Simulation summary

CaHg<sub>4</sub>F<sub>12</sub> (space group I4/mmm) by r2SCAN meta-GGA => density of states at the Fermi energy 0.31 per eV per atom
RbCdGeAs<sub>2</sub> (space group P-1) by r2SCAN+rVV10 => C<sub>24</sub> -5.2 GPa, C<sub>25</sub> 0.8 GPa, C<sub>26</sub> -3.0 GPa, C<sub>34</sub> 1.6 GPa, C<sub>35</sub> 2.9 GPa, C<sub>36</sub> 4.8 GPa
KZrSe<sub>2</sub>F (space group P2<sub>1</sub>/m) by SevenNet-l3i5+D3(BJ) (machine-learned potential) => ΔE<sub>f</sub> -1.99 eV/atom
YAlSe<sub>3</sub> (space group Pnma) by r2SCAN meta-GGA => net magnetization 0.00 μB/atom
HfTiSnC (space group P-6m2) by HSE06 hybrid DFT => calculated VBM–CBM gap 0.00 eV
A15 trimolybdenum silicide (space group Pm-3n) by HSE06+D3 => C<sub>33</sub> 590 GPa, C<sub>44</sub> 142 GPa, C<sub>66</sub> 142 GPa; vs measured: C44 130 GPa (single crystal, nanoindentation)
Be<sub>4</sub>IrAl (space group F-43m) by HSE06 hybrid DFT => calculated VBM–CBM gap 1.18 eV
La<sub>2</sub>Pt<sub>4</sub>CuGa<sub>3</sub> (space group P-4m2) by r2SCAN meta-GGA => 400–700 nm absorption cross section per volume of a sphere in water in the small-particle limit 20 μm²/μm³, 700–1350 nm absorption cross section per volume of a sphere in water in the small-particle limit 5.5 μm²/μm³